Simulation summary

Task: estimate the DFT-r2SCAN result for monoclinic Sr2TeO5 (P2_1/c).
Answer: ΔHf -2.3 eV atom⁻¹

Task: estimate the r2SCAN+rVV10 result for monoclinic Rb2PbCeSe4 (rubidium lead cerium selenide) (P2/m).
Answer: ΔHf -1.5 eV atom⁻¹

Task: estimate the DFT-r2SCAN result for orthorhombic CoRuIr intermetallic (Cmcm).
Answer: ΔHf 0.1 eV atom⁻¹

Task: estimate the DFT-r2SCAN result for orthorhombic TiTaAl intermetallic (Pnma).
Answer: ΔHf -0.3 eV atom⁻¹